Simulation summary

crystal & space group & system & method & remark & result \\
\hline
C₁₂H₉FN₂O & Cc & - & r2SCAN+rVV10 & - & B/G ratio 2.61; longitudinal wave speed cL 3.72 km/s; transverse wave speed cT 1.87 km/s; average elastic wave velocity vm 2.10 km/s; Debye temperature θD 293 K; minimum lattice thermal conductivity 0.91 W m-1 K-1 \\
SrBiNpO₆ & P3̄1c & - & r²SCAN & - & first-neighbor distance r(Np–O) 2.02 Å; first-neighbor distance r(Bi–O) 2.34 Å; first-neighbor distance r(Sr–O) 2.56 Å \\
Sr2Ag12In5 & R-3m & - & r²SCAN & - & ρλ product along the least favorable axis 22.5 ×10⁻¹⁶ Ω m² \\
NaCaAsO4 & Pnma & (100) surface, ending in Ca over 2 O, from the bulk band edges & r²SCAN & - & E_vac − E_CBM 0.78 eV \\
Ba₂ZnSi₂S₇ & C2/c & T = 300 K & r2SCAN+rVV10 & - & lattice thermal conductivity along the a axis 1.9 W m-1 K-1; b-axis lattice thermal conductivity 2.0 W m-1 K-1; κ_lat (c axis) 2.1 W m-1 K-1 \\
NaLaTe₂O₈ & I4̄ & - & r²SCAN & - & first-neighbor distance r(Te–O) 1.83 Å; first-neighbor distance r(La–O) 2.50 Å; first-neighbor distance r(Na–O) 2.54 Å \\
film of orthorhombic La₃TaO₇(100) on tetragonal Cu₂ZnSnS₄(001) & - & - & r2SCAN+rVV10 with HSE06 band edges & - & Ev(La₃TaO₇) - Ev(Cu₂ZnSnS₄) -1.80 eV; Ec(La₃TaO₇) - Ec(Cu₂ZnSnS₄) 1.80 eV \\
Ba3SnS4 & Pmm2 & - & r2SCAN and r2SCAN+rVV10 & signs depend on the cell's orientation & linear electro-optic coefficient r51 29.7 pm/V; linear electro-optic coefficient r13 10.2 pm/V; linear electro-optic coefficient r33 3.67 pm/V; linear electro-optic coefficient r23 -1.35 pm/V; linear electro-optic coefficient r42 0.43 pm/V \\